formula & space group & functional & density of states within about 0.2 eV of the Fermi level [states/eV per atom] \\
\hline
tetragonal Hf3Se2 & I4/mmm & r2SCAN+D3(BJ) & 0.290 \\